Computed values

Calculations on the (211) HfNi4As2 surface (P42/mnm) (spin polarization neglected) with DFT (r2SCAN) yield an electron work function of 4.57 eV. Calculations on the (100) Sc5HfN4 surface (C2/m) (Sc2N-terminated, with ScHfN2 beneath) with DFT (r2SCAN) yield an electron work function of 2.59 eV. With DFT (r2SCAN), we obtain for the (100) HfZr2IrAu2Al3 surface (Amm2) (HfZr2Ir-terminated, with Au2Al3 beneath) an electron work function of 4.31 eV. Calculations on the (011) GaIrS surface (Pmn21) (S-terminated, with Ir beneath) with DFT (r2SCAN) yield an electron work function of 4.98 eV. Calculations on the (001) surface of Ta3Te2 (I4/mmm) with vdW-DF-cx yield an electron work function of 3.86 eV. Calculations on the (112) Ca5Ag2Sb surface (I4/mcm) with r²SCAN+rVV10 yield an electron work function of 2.76 eV. With DFT (r2SCAN), we obtain for the (0001) surface of hexagonal Mn3Ge (P63/mmc) an electron work function of 4.20 eV. With DFT (r2SCAN), we obtain for the (001) surface of TiPd2 (I4/mmm) an electron work function of 4.60 eV. Calculations on the (100) Pt5Ni4 surface (C2/m) (8.0 Å thick) with DFT (r2SCAN) yield an electron work function of 4.61 eV. Calculations on the (010) surface of Sc2Rh3Ge5 (C2/c) with DFT (r2SCAN) yield an electron work function of 4.56 eV. Calculations on the (110) W2C surface (Pnnm) with DFT (r2SCAN) yield an electron work function of 4.33 eV. Measurements on W2C (phase not stated) find a work function of 4.58 eV (Richardson value, A = 190 A/cm2K2, thermionic emission). With DFT (r2SCAN), we obtain for the (100) UBC surface (Cmcm) (5.4 Å thick) an electron work function of 3.46 eV. Calculations on the (111) Y2Ir5B4 surface (Fmmm) (terminated by a half-occupied layer of Ir, with Y beneath) with DFT (r2SCAN) yield an electron work function of 3.89 eV. With r²SCAN+rVV10, we obtain for the (110) RhPtAs surface (Fm-3m) an electron work function of 4.93 eV. With hybrid DFT (HSE06), we obtain for the (100) Pd4Cu5 surface (I4/mmm) (8.0 Å thick) an electron work function of 4.62 eV. Calculations on the (001) OsB4 surface (P42/nmc) with DFT (r2SCAN) yield an electron work function of 5.02 eV.